Calculated properties

Ti5GaSb3 (P6_3/mcm, hexagonal), temperature: 300 by r2SCAN meta-GGA → Γ_4ph/Γ_total of heat-carrying phonons at 300 K (r2SCAN, BTE) 3.9 %, κ-weighted median phonon MFP (r2SCAN, BTE, 300 K) 26.0 nm